Computed values

Formula; Symmetry; Method; States at the Fermi level [per eV per atom]
Dy2RhSi3; P63/mmc, No. 194; DFT-r2SCAN; 0.25
La2Pd7In12; P-6, No. 174; DFT-r2SCAN; 0.30
La4ZnGe3; Pmm2; DFT-r2SCAN; 0.47
Rh2MnGa; P4/mmm; DFT-r2SCAN; 0.38
Pt3Cu5; C2/m, No. 12; DFT-r2SCAN; 0.49
Sc2ZrCu4Si4; Immm, No. 71; DFT-r2SCAN; 0.29
hcp Y; P63/mmc, No. 194; DFT-r2SCAN; 0.86
Fe2InO4; C2/m, No. 12; r2SCAN+U; 0.13
ScZrFe2; P4/mmm, No. 123; DFT-r2SCAN; 1.13
FrYbTe2; R-3m; r2SCAN+rVV10; 0.99
TiCo5Ga4; P4/mmm, No. 123; DFT-r2SCAN; 0.28
V6Ga2C; I4/mmm, No. 139; DFT-r2SCAN; 0.42